{"formula": "manganese tin oxide MnSnO₄", "sg": "I-4m2", "xc": "r2SCAN+U", "E_hull [meV atom⁻¹]": 147, "total DOS at the Fermi energy [per eV per atom]": 0.017, "γ_bare [mJ/(mol K²)]": 0.24, "density [g cm⁻³]": 5.46, "formation enthalpy with spin-orbit coupling [eV/atom]": -1.758}
{"formula": "intermetallic BaMgAu₄Ga₂", "sg": "R-3m", "xc": "r²SCAN", "E_hull [meV atom⁻¹]": 110, "E_coh per atom [eV/atom]": 3.38, "total DOS at the Fermi energy [per eV per atom]": 0.39, "γ_bare [mJ/(mol K²)]": 7.36, "density [g cm⁻³]": 10.61, "formation enthalpy with spin-orbit coupling [eV/atom]": -0.490}
{"formula": "NbV₃C₂P₂", "sg": "P3m1", "xc": "r²SCAN", "E_hull [meV atom⁻¹]": 37, "E_coh per atom [eV/atom]": 6.09, "total DOS at the Fermi energy [per eV per atom]": 0.39, "γ_bare [mJ/(mol K²)]": 7.44, "density [g cm⁻³]": 5.89}
{"formula": "intermetallic Y₂Pt₉Ga", "sg": "P4/mmm", "xc": "r²SCAN", "E_hull [meV atom⁻¹]": 16, "E_coh per atom [eV/atom]": 6.03, "total DOS at the Fermi energy [per eV per atom]": 0.72, "γ_bare [mJ/(mol K²)]": 20.3, "density [g cm⁻³]": 16.85, "formation enthalpy with spin-orbit coupling [eV/atom]": -0.807}
{"formula": "intermetallic CaAu₁₁Sn", "sg": "C2/m", "xc": "r²SCAN", "E_hull [meV atom⁻¹]": 53, "E_coh per atom [eV/atom]": 3.48, "total DOS at the Fermi energy [per eV per atom]": 0.27, "γ_bare [mJ/(mol K²)]": 8.2, "density [g cm⁻³]": 15.21, "formation enthalpy with spin-orbit coupling [eV/atom]": -0.174}
{"formula": "intermetallic BaFeAl₄", "sg": "Pmma", "xc": "r²SCAN", "E_hull [meV atom⁻¹]": 59, "E_coh per atom [eV/atom]": 3.73, "total DOS at the Fermi energy [per eV per atom]": 0.56, "γ_bare [mJ/(mol K²)]": 7.92, "density [g cm⁻³]": 3.94}
{"formula": "intermetallic Mg₄RhIrSn₂", "sg": "P-6m2", "xc": "r²SCAN", "E_hull [meV atom⁻¹]": 0.0, "E_coh per atom [eV/atom]": 3.71, "total DOS at the Fermi energy [per eV per atom]": 0.35, "γ_bare [mJ/(mol K²)]": 6.56, "density [g cm⁻³]": 6.82, "formation enthalpy with spin-orbit coupling [eV/atom]": -0.459}
{"formula": "lanthanum copper nickel oxide LaCu₃Ni₄O₁₂", "sg": "Im-3", "xc": "r2SCAN+U", "E_hull [meV atom⁻¹]": 0.0, "total DOS at the Fermi energy [per eV per atom]": 0.17, "γ_bare [mJ/(mol K²)]": 8.0, "density [g cm⁻³]": 6.58}
{"formula": "ScFe4As12", "sg": "Im-3", "xc": "r²SCAN", "E_hull [meV atom⁻¹]": 65, "E_coh per atom [eV/atom]": 3.58, "total DOS at the Fermi energy [per eV per atom]": 0.25, "γ_bare [mJ/(mol K²)]": 9.9, "density [g cm⁻³]": 6.87}
{"formula": "YTiGe4", "sg": "Amm2", "xc": "r²SCAN", "E_hull [meV atom⁻¹]": 46, "E_coh per atom [eV/atom]": 4.57, "total DOS at the Fermi energy [per eV per atom]": 0.30, "γ_bare [mJ/(mol K²)]": 4.32, "density [g cm⁻³]": 6.33}
{"formula": "intermetallic Sc₃Co₂NiSn₃", "sg": "P-62m", "xc": "r²SCAN", "E_hull [meV atom⁻¹]": 20, "E_coh per atom [eV/atom]": 4.51, "total DOS at the Fermi energy [per eV per atom]": 0.46, "γ_bare [mJ/(mol K²)]": 9.81, "density [g cm⁻³]": 7.04, "formation enthalpy with spin-orbit coupling [eV/atom]": -0.512}
{"formula": "strontium rhodium arsenide SrRh₄As₂", "sg": "P4₂/mnm", "xc": "r²SCAN", "E_hull [meV atom⁻¹]": 18, "E_coh per atom [eV/atom]": 4.84, "total DOS at the Fermi energy [per eV per atom]": 0.56, "γ_bare [mJ/(mol K²)]": 9.31, "density [g cm⁻³]": 9.19}
{"formula": "NaCm₂F₈", "sg": "C2/m", "xc": "r²SCAN", "E_hull [meV atom⁻¹]": 0.0, "E_coh per atom [eV/atom]": 5.11, "total DOS at the Fermi energy [per eV per atom]": 0.25, "γ_bare [×10⁻⁴ k_B/K per atom]": 0.71, "density [g cm⁻³]": 7.32, "net magnetisation [μB per formula unit]": 13}
{"formula": "niobium rhodium antimonide NbRhSb", "sg": "F-43m", "xc": "r²SCAN", "E_hull [meV atom⁻¹]": 160, "E_coh per atom [eV/atom]": 5.25, "total DOS at the Fermi energy [per eV per atom]": 0.63, "γ_bare [mJ/(mol K²)]": 4.47, "density [g cm⁻³]": 8.89, "formation enthalpy with spin-orbit coupling [eV/atom]": -0.439}
{"formula": "Pd4AgZn5", "sg": "P4/mmm", "xc": "r²SCAN", "E_hull [meV atom⁻¹]": 15, "E_coh per atom [eV/atom]": 3.14, "total DOS at the Fermi energy [per eV per atom]": 0.25, "γ_bare [mJ/(mol K²)]": 5.9, "density [g cm⁻³]": 10.01}
{"formula": "lanthanum iron aluminum germanide La₂FeAl₄Ge₂", "sg": "I4/mmm", "xc": "r²SCAN", "E_hull [meV atom⁻¹]": 65, "E_coh per atom [eV/atom]": 4.40, "total DOS at the Fermi energy [per eV per atom]": 0.28, "γ_bare [mJ/(mol K²)]": 6.03, "density [g cm⁻³]": 5.29}
{"formula": "intermetallic YTa₂Co₉", "sg": "R-3m", "xc": "r²SCAN", "E_hull [meV atom⁻¹]": 58, "E_coh per atom [eV/atom]": 5.28, "total DOS at the Fermi energy [per eV per atom]": 1.10, "γ_bare [mJ/(mol K²)]": 31.2, "density [g cm⁻³]": 10.33, "formation enthalpy with spin-orbit coupling [eV/atom]": -0.066}
{"formula": "Li4MnNp3Se8", "sg": "R-3m", "xc": "r²SCAN", "E_hull [meV atom⁻¹]": 13, "E_coh per atom [eV/atom]": 4.25, "total DOS at the Fermi energy [per eV per atom]": 0.17, "γ_bare [mJ/(mol K²)]": 6.2, "density [g cm⁻³]": 6.37, "formation enthalpy with spin-orbit coupling [eV/atom]": -1.549}
{"formula": "yttrium palladium antimonide YPdSb₂", "sg": "P4/nmm", "xc": "r²SCAN", "E_hull [meV atom⁻¹]": 73, "E_coh per atom [eV/atom]": 4.20, "total DOS at the Fermi energy [per eV per atom]": 0.54, "γ_bare [mJ/(mol K²)]": 5.08, "density [g cm⁻³]": 7.74, "formation enthalpy with spin-orbit coupling [eV/atom]": -0.870}
{"formula": "rubidium manganese plutonium selenide RbMnPu₂Se₄", "sg": "Cmcm", "xc": "r2SCAN+rVV10", "E_hull [meV atom⁻¹]": 37, "E_coh per atom [eV/atom]": 4.44, "total DOS at the Fermi energy [per eV per atom]": 0.70, "γ_bare [mJ/(mol K²)]": 13.20, "density [g cm⁻³]": 6.92, "formation enthalpy with spin-orbit coupling [eV/atom]": -1.589}
{"formula": "iron cobalt gallium silicide Fe₄Co₈Ga₃Si", "sg": "R-3m", "xc": "r²SCAN", "E_hull [meV atom⁻¹]": 0.0, "E_coh per atom [eV/atom]": 4.66, "total DOS at the Fermi energy [per eV per atom]": 0.23, "γ_bare [mJ/(mol K²)]": 8.6, "density [g cm⁻³]": 8.58}
{"formula": "intermetallic SrLaPt₂Ga₂", "sg": "P-3m1", "xc": "r²SCAN", "E_hull [meV atom⁻¹]": 19, "E_coh per atom [eV/atom]": 4.80, "total DOS at the Fermi energy [per eV per atom]": 0.58, "γ_bare [mJ/(mol K²)]": 8.28, "density [g cm⁻³]": 8.90, "formation enthalpy with spin-orbit coupling [eV/atom]": -0.989}
{"formula": "Mg3PdGa2Al3", "sg": "P-62m", "xc": "r²SCAN", "E_hull [meV atom⁻¹]": 0.0, "E_coh per atom [eV/atom]": 3.18, "total DOS at the Fermi energy [per eV per atom]": 0.39, "γ_bare [mJ/(mol K²)]": 8.19, "density [g cm⁻³]": 4.16}
{"formula": "TaMoAs4", "sg": "Cm", "xc": "r²SCAN", "E_hull [meV atom⁻¹]": 30, "E_coh per atom [eV/atom]": 4.55, "total DOS at the Fermi energy [per eV per atom]": 0.46, "γ_bare [mJ/(mol K²)]": 6.48, "density [g cm⁻³]": 9.09, "formation enthalpy with spin-orbit coupling [eV/atom]": -0.371}